Calculated properties

Formula & Space group & Method & Result \\
\hline
Sr6MnN5 & P63/mcm & DFT (r2SCAN) & ab-plane hole mass 47 m_e; c-axis hole effective mass 19 m_e \\
Ra4CoRe2O12 & R-3m & r²SCAN+U & ab-plane hole mass 2.2 m_e \\
Na2Ba2UO2S4 & P-1 & DFT (r2SCAN) & m*h (5° off [1−10]) 1.7 m_e; m*h (19° off [11−1]) 4.3 m_e; m*h (12° off [111]) 6.4 m_e \\
MnAsO4 (manganese(III) arsenate) & P21/c & r²SCAN+U & hole effective mass mh* at 14° from the (100) normal 3.3 m_e; hole mass along the b-axis 3.8 m_e; hole effective mass at 14 degrees from the crystallographic c direction 10 m_e \\
Na6GaF12 & R-3 & DFT (r2SCAN) & ab-plane hole mass 23 m_e; c-axis hole effective mass 41 m_e \\
C8H6N2S6 & P21/c & r²SCAN+rVV10 & hole eff. mass (2° from ab-plane normal) 0.99 m_e; hole mass along the b-axis 1.1 m_e; effective hole mass along a direction 2° from the a axis 5.6 m_e \\
V4O3F9 & P1 & r²SCAN+U & hole mass along the b-axis 1.5 m_e; hole effective mass mh* at 19° from the (100) normal 24 m_e \\
AgPdRhO4 & Imma & DFT (r2SCAN) & c-axis hole effective mass 1.2 m_e; hole mass along the b-axis 2.1 m_e; a-axis hole effective mass 6.1 m_e \\
LiInW2O8 (lithium indium tungstate) & C2/c & DFT (r2SCAN) & hole eff. mass (9° from ab-plane normal) 1.7 m_e; hole mass along the b-axis 4.6 m_e; effective hole mass along a direction 9° from the a axis 4.6 m_e \\
K3AgHf3S8 & R-3m & DFT (r2SCAN) & ab-plane hole mass 0.56 m_e; c-axis hole effective mass 5.5 m_e \\
Na2Ga2SeS2 & C2/m & DFT (r2SCAN) & hole eff. mass (8° from ab-plane normal) 0.32 m_e; hole mass along the b-axis 2.4 m_e; effective hole mass along a direction 8° from the a axis 3.5 m_e \\
C6H6N4 & P21/c & r²SCAN+rVV10 & hole mass along the b-axis 3.1 m_e; hole effective mass at 4 degrees from the crystallographic c direction 4.5 m_e; hole effective mass mh* at 4° from the (100) normal 36 m_e \\